{"compound": "cubic antiperovskite SnSr3O", "method": "HSEsol", "conventional cell volume (5 atoms) [Å³]": 132.1}
{"compound": "orthorhombic MgCd5S4Se2", "space_group": "Pmm2", "method": "DFT-PBEsol", "conventional cell volume (12 atoms) [Å³]": 305.2}
{"compound": "monoclinic In2Sn2Ni3", "space_group": "C2/m", "method": "DFT-r2SCAN", "conventional cell volume (14 atoms) [Å³]": 249.0}
{"compound": "rhombohedral Cr3V4", "space_group": "R-3m", "method": "DFT-r2SCAN", "conventional cell volume (hexagonal axes, Z = 3) [Å³]": 265.2, "volume per atom [Å³]": 12.63}